| compound | space group | case | theory | remark | result |
|---|---|---|---|---|---|
| Ti2Ni8IrPtAl4 | P4/mmm | - | DFT-r2SCAN | - | bulk modulus 205 GPa |
| HfTi2Ge | Cmcm | - | DFT-r2SCAN | - | net magnetic moment 0.00 μB per atom |
| Ag16Hg7Ge8NbS32 | P1, no. 1 | - | DFT-HSE06 | - | calculated band gap 0.50 eV |
| Cd0.875Sn0.125S | P63mc | random alloy | r2SCAN+rVV10 | The cell didn't keep the structure that is given, since its atoms moved up to 1.8 Å from their sites, so its values are those of a distorted form | mean lengths of the given structures bonds (Cd–S) 2.54 Å; mean lengths of the given structures bonds (Sn–S) 2.78 Å |
| Mg2Pt2In | Immm, no. 71 | - | DFT-r2SCAN | - | bulk modulus 108 GPa |
| ScCrRh6 | P4/mmm | - | DFT-r2SCAN | - | formation energy -0.38 eV per atom |
| Al0.875Ga0.125P0.6875Sb0.3125/GaAs on GaAs(001) | - | - | HSE06+SOC | - | electron barrier from the first layer into the second -0.031 eV; hole barrier from the first layer into the second -0.125 eV; calculated first layer's gap 1.460 eV; calculated second layer's gap 1.304 eV |
| ferroelectric LiNbO3 | R3c, no. 161 | chlorine incorporated on the oxygen sublattice (ClO) | r2SCAN with HSE06 band edges | further charges may be stable | emission width at 300 K (hole capture at charge 0) 0.61 eV |
| CuRhSnS4 | Imma, no. 74 | - | DFT-r2SCAN | - | energy above hull 0.0 meV/atom; cohesive energy 4.08 eV/atom; density 5.25 g/cm³; formation energy with spin-orbit coupling -0.586 eV/atom |
| NbFeCoIr | Pmmm, no. 47 | - | r2SCAN+SOC | - | orbital moments (spins along b, Fe) 0.056 μB |
| trigonal MgAl2C2(10-11)/orthorhombic Ba2ZnAs2(010) | - | - | r2SCAN+rVV10 | - | work of separation 0.71 J/m²; shortest distance across 2.58 Å; interface dipole 1.29 eV |
| Nb2CuAl3 | P63/mmc | (10-10) surface, 4.4 Å film | DFT-r2SCAN | - | density of states within about 0.2 eV of the Fermi level 0.820 states/eV per atom |
| Pt3Pb2Se2 | Cmcm, no. 63 | - | DFT-r2SCAN | - | resistivity times mean free path along worst axis 65.0 ×10⁻¹⁶ Ω m² |
| MgGe2S2Se | Immm, no. 71 | - | DFT-PBEsol | - | lowest optical phonon at the zone centre (negative if imaginary) -91.69 cm⁻¹ |
| cubic antiperovskite Mn3AgN | - | - | DFT-r2SCAN | not the ground state | formation energy -0.34 eV per atom |
| PtCuIn | P4/nmm | - | DFT-r2SCAN | metallic, and in good metals electrons carry most of the heat | bulk over shear modulus 5.89; longitudinal sound speed 3.71 km/s; transverse sound speed 1.38 km/s; mean sound speed 1.57 km/s; Debye temperature 182 K; minimum lattice thermal conductivity 0.55 W/(m K) |
| Tl3CrSb2Se6 | C2/m, no. 12 | - | r2SCAN+rVV10 | - | electron density of states mass 0.61 m_e; effective density of conduction states at 300 K 1.2e+19 per cm³; distance to the next conduction band of its spin 0.22 eV; distance to the conduction bottom of the other spin 0.24 eV; hole mass 0.33 m_e; hole density of states mass 0.30 m_e |
| CrCd12As23 | P1, no. 1 | - | r2SCAN+rVV10 | - | net magnetic moment 0.00 μB per atom |
| burpalite (Na2CaZrSi2O7F2) | - | lanthanum incorporated on the calcium sublattice (LaCa) | r2SCAN with HSE06 band edges | further charges may be stable | zero phonon line (hole capture at charge 0) 5.21 eV; relaxation energy (hole capture at charge 0) 1.30 eV; mean phonon energy (hole capture at charge 0) 85 meV; lower bound on the Huang Rhys factor (hole capture at charge 0) 15.3; classical barrier to nonradiative capture (hole capture at charge 0) 2.95 eV; emission peak if radiative (hole capture at charge 0) 3.91 eV |
| V6MoGe | Cmmm | - | DFT-r2SCAN | - | plasma frequency 3.73 eV; rms Fermi velocity 2.85 ×10⁵ m/s; resistivity times mean free path 11.0 ×10⁻¹⁶ Ω m²; lowest plasma frequency 2.63 eV; highest plasma frequency 4.42 eV; resistivity times mean free path along best axis 7.66 ×10⁻¹⁶ Ω m² |
| NaTl2CrBr6 | P21/c | - | r2SCAN+U+rVV10 | - | net magnetic moment 0.30 μB per atom |
| Co2PtIr2Al3 | Pmm2 | on the lattice of Co2PtNi2Al3 | MS-PBEl | - | net magnetic moment 0.14 μB per atom |
| Gd2PtAl6Si4 | R-3m, no. 166 | - | DFT-r2SCAN | - | interband ε2 (0.5 eV) 16; interband ε2 (0.75 eV) 15; interband ε2 (1 eV) 20; interband ε2 (1.25 eV) 18; interband ε2 (1.5 eV) 18; interband ε2 (2 eV) 23 |
| Mg2Ga2S5 | P-3m1, no. 164 | - | r2SCAN+rVV10 and r2SCAN | - | electron Frohlich coupling 0.775; electron polaron binding 34 meV; electron polaron mass 0.28 m_e; mean longitudinal polar phonon 43 meV |